Calculated properties

PBEsol+DMFT predicts that PdIr₃Ge₂ in P6̄m2 has an electronic heat capacity coefficient of 6.318 mJ/(mol K²).
PBEsol+DMFT gives TiMoTe₄ in P6̄m2 an electronic heat capacity coefficient of 5.700 mJ/(mol K²).
PBEsol+DMFT gives Ti2FeCo2 in Immm (-2% uniaxial strain along [001]) an electronic heat capacity coefficient of 33.375 mJ/(mol K²).
PBEsol+DMFT predicts that TiCoAl2 in Cmmm has an electronic heat capacity coefficient of 11.144 mJ/(mol K²).
PBEsol+DMFT predicts that Ag2Li2MoO4 in C2/m has an electronic heat capacity coefficient of 2.772 mJ/(mol K²).
PBEsol+DMFT gives W3MoCu2Co10 in P4/mmm (at 7.5 GPa) an electronic heat capacity coefficient of 52.18 mJ/(mol K²).
PBEsol+DMFT predicts that the (100) surface of Sc3Pd2 in P4/mbm (10.9 Å film) has an electronic heat capacity coefficient of 12.535 mJ/(mol K²).
PBEsol+DMFT predicts that V3Re2WP6 in P-31m has an electronic heat capacity coefficient of 15.54 mJ/(mol K²).
PBEsol+DMFT predicts that V₃N in P6̄m2 has an electronic heat capacity coefficient of 14.404 mJ/(mol K²).
PBEsol+DMFT gives Hf4Ti4BiAsSb2 in Amm2 an electronic heat capacity coefficient of 19.37 mJ/(mol K²).
PBEsol+DMFT predicts that the (010) surface of TaMoN in Cm (4.4 Å film) has an electronic heat capacity coefficient of 3.657 mJ/(mol K²).
PBEsol+DMFT predicts that Y3Ru2In in P4/mmm (+2% biaxial strain in the (110) plane) has an electronic heat capacity coefficient of 8.472 mJ/(mol K²).
PBEsol+DMFT predicts that ZrRuRhGa in F-43m has an electronic heat capacity coefficient of 0.872 mJ/(mol K²).
PBEsol+DMFT gives GdFeO3-type LaTiO₃ ([001] axis strained uniaxially by -1.6%) an electronic heat capacity coefficient of 12.125 mJ/(mol K²).
PBEsol+DMFT predicts that Sc2Rh4ZnCd in P4/mmm has an electronic heat capacity coefficient of 9.928 mJ/(mol K²).
PBEsol+DMFT gives Ta₄FeP in P4/mcc (+2.4% equibiaxial strain in (001), other strain components zero) an electronic heat capacity coefficient of 13.002 mJ/(mol K²).
PBEsol+DMFT gives Ba2SrRuSe6 in I4/m an electronic heat capacity coefficient of 13.95 mJ/(mol K²).
PBEsol+DMFT predicts that MgPtNiIn in F4̄3m (under 6 GPa pressure) has an electronic heat capacity coefficient of 5.428 mJ/(mol K²).
PBEsol+DMFT predicts that CaFePC in P4/nmm has an electronic heat capacity coefficient of 27.808 mJ/(mol K²).
PBEsol+DMFT gives ZrTiNSe in R3m an electronic heat capacity coefficient of 6.056 mJ/(mol K²).
PBEsol+DMFT predicts that Ti₃Co₄Zn in R3̄m has an electronic heat capacity coefficient of 34.856 mJ/(mol K²).
PBEsol+DMFT predicts that Nb₂N in I4₁/amd has an electronic heat capacity coefficient of 3.891 mJ/(mol K²).
PBEsol+DMFT gives Rh3Ir in Pm-3m an electronic heat capacity coefficient of 14.004 mJ/(mol K²).
PBEsol+DMFT gives VMnFeGa in F4̄3m (uniaxial [111] strain of +3.6%, laterally clamped) an electronic heat capacity coefficient of 19.900 mJ/(mol K²).